Simulation summary

* hcp elemental erbium, single manganese impurity atom: r2SCAN meta-GGA (remark: it replaces Er; 4f moments left out) heat of solution from its element 0.59 eV, heat of solution at saturation 0.76 eV, change of volume -16.3 Å³ per solute atom, solute moment -4.4 μB
* Ca-Ag compound Ca3Ag8 [Im-3m, #229], single yttrium impurity atom: r2SCAN meta-GGA (remark: it replaces Ca; with a chemical potential of -0.65 eV for the replaced atom) heat of solution from its element -0.39 eV
* hexagonal vanadium disilicide, single antimony impurity atom: r2SCAN meta-GGA (remark: it replaces Si; with a chemical potential of -0.29 eV for the replaced atom) heat of solution from its element 1.91 eV
* Ni-Cu compound NiCu7 [Fm-3m, #225], single vanadium impurity atom: r2SCAN meta-GGA (remark: it replaces Cu; with a chemical potential of 0.0 eV for the replaced atom) heat of solution from its element 0.41 eV